With r²SCAN, we obtain for Ni5Pt7 (space group Pmm2) a N_3d(EF) of Ni in states/(eV·Ni atom) of 0.58 and a N_5d(EF) of Pt in states/(eV·Pt atom) of 0.50. With r²SCAN+rVV10, we obtain for HI8 (space group P-1) a N_1s(EF) of H in states/(eV·H atom) of 0.001 and a N_5p(EF) of I in states/(eV·I atom) of 0.27. With r²SCAN, we obtain for Ca2Pt4InSi3 (space group P-4m2) a N_3d(EF) of Ca in states/(eV·Ca atom) of 0.37, a N_5d(EF) of Pt in states/(eV·Pt atom) of 0.33, a N_5s(EF) of In in states/(eV·In atom) of 0.046, a N_5p(EF) of In in states/(eV·In atom) of 0.41 and a N_3p(EF) of Si in states/(eV·Si atom) of 0.45. With r²SCAN, we obtain for Mg2MoIr5B2 (space group #127) a N_4d(EF) of Mo in states/(eV·Mo atom) of 0.68, a N_5d(EF) of Ir in states/(eV·Ir atom) of 0.19 and a N_2p(EF) of B in states/(eV·B atom) of 0.079. Calculations on Ca3Au2Si4 (space group #12) with r²SCAN yield a N_3d(EF) of Ca in states/(eV·Ca atom) of 0.36, a N_5d(EF) of Au in states/(eV·Au atom) of 0.088 and a N_3p(EF) of Si in states/(eV·Si atom) of 0.35. With r²SCAN, we obtain for Ca3LaGa2 (space group #26) a N_3d(EF) of Ca in states/(eV·Ca atom) of 0.47, a N_5d(EF) of La in states/(eV·La atom) of 0.93, a N_4f(EF) of La in states/(eV·La atom) of 0.11, a N_4s(EF) of Ga in states/(eV·Ga atom) of 0.015 and a N_4p(EF) of Ga in states/(eV·Ga atom) of 1.17. Calculations on RuAgZn (space group #129) with r²SCAN yield a N_4d(EF) of Ru in states/(eV·Ru atom) of 0.91, a N_4d(EF) of Ag in states/(eV·Ag atom) of 0.035 and a N_3d(EF) of Zn in states/(eV·Zn atom) of 0.014. Calculations on Ba2NiPaO6 (space group Fm-3m) with r²SCAN+U yield a N_5d(EF) of Ba in states/(eV·Ba atom) of 0.003, a N_3d(EF) of Ni in states/(eV·Ni atom) of 0.36, a N_6d(EF) of Pa in states/(eV·Pa atom) of 0.018, a N_5f(EF) of Pa in states/(eV·Pa atom) of 0.16 and a N_2p(EF) of O in states/(eV·O atom) of 0.19. Calculations on Sr4GeBi (space group #15) with r²SCAN yield a N_4d(EF) of Sr in states/(eV·Sr atom) of 0.21, a N_4s(EF) of Ge in states/(eV·Ge atom) of 0.007, a N_4p(EF) of Ge in states/(eV·Ge atom) of 0.19, a N_6s(EF) of Bi in states/(eV·Bi atom) of 0.007 and a N_6p(EF) of Bi in states/(eV·Bi atom) of 0.078. Calculations on La2PtCu3Sn4 (space group #115) with r²SCAN yield a N_5d(EF) of La in states/(eV·La atom) of 0.60, a N_4f(EF) of La in states/(eV·La atom) of 0.10, a N_5d(EF) of Pt in states/(eV·Pt atom) of 0.33, a N_3d(EF) of Cu in states/(eV·Cu atom) of 0.11, a N_5s(EF) of Sn in states/(eV·Sn atom) of 0.059 and a N_5p(EF) of Sn in states/(eV·Sn atom) of 0.36. Calculations on Hf3Ni7Si4 (space group #12) with r²SCAN yield a N_5d(EF) of Hf in states/(eV·Hf atom) of 0.71, a N_3d(EF) of Ni in states/(eV·Ni atom) of 0.62 and a N_3p(EF) of Si in states/(eV·Si atom) of 0.36. Calculations on Sc5GeSb2 (space group #62) with r²SCAN yield a N_3d(EF) of Sc in states/(eV·Sc atom) of 1.08, a N_4s(EF) of Ge in states/(eV·Ge atom) of 0.007, a N_4p(EF) of Ge in states/(eV·Ge atom) of 0.091, a N_5s(EF) of Sb in states/(eV·Sb atom) of 0.004 and a N_5p(EF) of Sb in states/(eV·Sb atom) of 0.065. Calculations on AgMnOTe (space group #129) with r²SCAN yield a N_4d(EF) of Ag in states/(eV·Ag atom) of 0.079, a N_3d(EF) of Mn in states/(eV·Mn atom) of 0.22, a N_2p(EF) of O in states/(eV·O atom) of 0.13, a N_5s(EF) of Te in states/(eV·Te atom) of 0.007 and a N_5p(EF) of Te in states/(eV·Te atom) of 0.41. Calculations on V5MnRu6 (space group Cmmm) with r²SCAN yield a N_3d(EF) of V in states/(eV·V atom) of 1.22, a N_3d(EF) of Mn in states/(eV·Mn atom) of 0.20 and a N_4d(EF) of Ru in states/(eV·Ru atom) of 0.46. With r²SCAN, we obtain for Zr6CN (space group #163) a N_4d(EF) of Zr in states/(eV·Zr atom) of 0.90, a N_2p(EF) of C in states/(eV·C atom) of 0.18 and a N_2p(EF) of N in states/(eV·N atom) of 0.10. Calculations on MgZrIn2 (space group #123) with r²SCAN yield a N_4d(EF) of Zr in states/(eV·Zr atom) of 0.78, a N_5s(EF) of In in states/(eV·In atom) of 0.024 and a N_5p(EF) of In in states/(eV·In atom) of 0.13. With r²SCAN+rVV10, we obtain for SrY5Bi6 (space group #12) a N_4d(EF) of Sr in states/(eV·Sr atom) of 0.13, a N_4d(EF) of Y in states/(eV·Y atom) of 0.14, a N_6s(EF) of Bi in states/(eV·Bi atom) of 0.002 and a N_6p(EF) of Bi in states/(eV·Bi atom) of 0.28. Calculations on Sr3Pd7B2 (space group #166) with r²SCAN yield a N_4d(EF) of Sr in states/(eV·Sr atom) of 0.21, a N_4d(EF) of Pd in states/(eV·Pd atom) of 0.11 and a N_2p(EF) of B in states/(eV·B atom) of 0.32. Calculations on YbAgSb (space group #62) with r²SCAN yield a N_5d(EF) of Yb in states/(eV·Yb atom) of 0.087, a N_4f(EF) of Yb in states/(eV·Yb atom) of 0.75, a N_4d(EF) of Ag in states/(eV·Ag atom) of 0.009, a N_5s(EF) of Sb in states/(eV·Sb atom) of 0.003 and a N_5p(EF) of Sb in states/(eV·Sb atom) of 0.046. With r²SCAN, we obtain for Mn5Fe5Si6 (space group #38) a N_3d(EF) of Mn in states/(eV·Mn atom) of 0.59, a N_3d(EF) of Fe in states/(eV·Fe atom) of 0.83 and a N_3p(EF) of Si in states/(eV·Si atom) of 0.16. Calculations on PdAu6Zn5 (space group Cmmm) with r²SCAN yield a N_4d(EF) of Pd in states/(eV·Pd atom) of 0.24, a N_5d(EF) of Au in states/(eV·Au atom) of 0.073 and a N_3d(EF) of Zn in states/(eV·Zn atom) of 0.006. With r²SCAN, we obtain for inverse Heusler TiFe2Co a N_3d(EF) of Ti in states/(eV·Ti atom) of 0.38, a N_3d(EF) of Fe in states/(eV·Fe atom) of 0.31 and a N_3d(EF) of Co in states/(eV·Co atom) of 0.34. Calculations on Rh4SnSb3 (space group #6) with r²SCAN yield a N_4d(EF) of Rh in states/(eV·Rh atom) of 0.55, a N_5s(EF) of Sn in states/(eV·Sn atom) of 0.044, a N_5p(EF) of Sn in states/(eV·Sn atom) of 0.16, a N_5s(EF) of Sb in states/(eV·Sb atom) of 0.057 and a N_5p(EF) of Sb in states/(eV·Sb atom) of 0.21. Calculations on Ca6Ag3Ge5 (space group #8) with r²SCAN yield a N_3d(EF) of Ca in states/(eV·Ca atom) of 0.32, a N_4d(EF) of Ag in states/(eV·Ag atom) of 0.058, a N_4s(EF) of Ge in states/(eV·Ge atom) of 0.010 and a N_4p(EF) of Ge in states/(eV·Ge atom) of 0.44.